Calculated properties

crystal; symmetry; functional; remark; result
LaPt₂Ga; P6₃/mmc, No. 194; r²SCAN; -; N(E_F) with SOC 0.43 per eV per atom
YMgFe; Cmcm, No. 63; r²SCAN; -; "AFM ordering temperature (T_N) 994 K; magnetic transition temperature (MFA) 1610 K; T_CW 1430 K; energy width of the spin-wave spectrum 868 meV; speed of the fastest magnons 37 km s⁻¹"
Ba₂PdCu; P6₃/mmc, No. 194; vdW-DF3-opt2; -; theoretical band-gap energy 0.00 eV
CsTlO₂; R3̄m, No. 166; PBEsol; doubtful; static dielectric constant ε_0 17.3